DFT results

Within SOGGA11, rhombohedral NaNbS3 (No. 148) is found to have a volume of the unit cell (hexagonal axes) of 743.0 Å³ and a number of atoms in the cell of 30. Within MACE-MPA-0 (machine-learned potential), tetragonal Ta4NbMo5 (No. 123) is found to have a unit-cell volume of 169.0 Å³ and a number of atoms in the cell of 10. Within r2SCAN, Al2SiSe (I-42d) is found to have a unit cell volume of 373.8 Å³ and a number of formula units Z of 4. Within r2SCAN, monoclinic Ca2YIrO6 (No. 14) is found to have a unit-cell volume (20 atoms) of 255.6 Å³. hexagonal UAu2 (No. 191) was studied in HSE06 (remark: not the ground state; doubtful: it relaxed to a cell whose proportions differ from the given one's by over 8%), where its unit cell volume (3 atoms) equals 63.53 Å³. tetragonal Mn3FeNi4 (No. 123) was studied in rVV10, where its unit cell volume (8 atoms) equals 98.25 Å³. hexagonal tricobalt nitride was studied in LDA, where its unit cell volume equals 71.50 Å³ and its number of atoms in the cell equals 8. Within BEEF-vdW, Pb2Sn2Se2STe (Pmm2) is found to have a cell volume V of 246.2 Å³ and a number of formula units Z of 1. Within PBEsol, rhombohedral BaPb3 (No. 166) is found to have a unit cell volume (hexagonal axes, Z = 9) of 1176 Å³. Within r2SCAN+rVV10, orthorhombic K2AuBi (No. 63) is found to have a unit cell volume of 550.7 Å³ and a number of atoms in the cell of 16. Within PBE, orthorhombic NaB15 (No. 74) is found to have a unit-cell volume of 506.2 Å³ and a number of formula units Z of 4. rhombohedral MoWRu6Ge8 (No. 146) was studied in PBEsol, where its cell volume V (hexagonal axes) equals 688.0 Å³, its number of formula units Z equals 3 and its volume per atom equals 14.33 Å³. trigonal Si4GeC3 (No. 156) was studied in LDA, where its unit-cell volume (8 atoms) equals 101.5 Å³. Within PBE, BaCaFe4O8 (P-31m) is found to have a volume of the unit cell (14 atoms) of 196.4 Å³ and a volume per atom of 14.03 Å³. Within PBEsol, monoclinic CdHgS2 (No. 4) is found to have a cell volume (16 atoms) of 400.4 Å³ and a volume per atom of 25.03 Å³. Within PBE+U, Ni11Zn2O13 (Immm) is found to have a cell volume (Z = 2) of 494.0 Å³. tetragonal KRbLiVTe4 (No. 82) was studied in HSE06, where its unit cell volume (Z = 2) equals 609.6 Å³. tetragonal Hf2Ge (No. 140) was studied in HSE06, where its conventional cell volume (Z = 4) equals 232.0 Å³. Within r2SCAN, rhombohedral Ba3Tm4O9 (No. 155) is found to have a cell volume (hexagonal axes, 48 atoms) of 781.4 Å³. monoclinic bismuth niobate (BiNbO4) (No. 13) was studied in HSE12s+SOC, where its volume of the unit cell (Z = 2) equals 156.2 Å³. Mg2TeSe (P-4m2) was studied in PBEsol, where its cell volume equals 118.3 Å³ and its number of atoms in the cell equals 4. Mg4SSe2Te (C222) was studied in PET-OMat-S (machine-learned potential), where its volume of the conventional unit cell (48 atoms) equals 1325 Å³ and its volume per atom equals 27.60 Å³. tetragonal CoTiN (No. 129) was studied in PBEsol, where its cell volume V (Z = 2) equals 59.70 Å³ and its volume per atom equals 9.950 Å³. Within r2SCAN, SrMg2PtGa (I4mm) is found to have a conventional cell volume of 229.6 Å³, a number of formula units Z of 2 and a volume per atom of 22.96 Å³.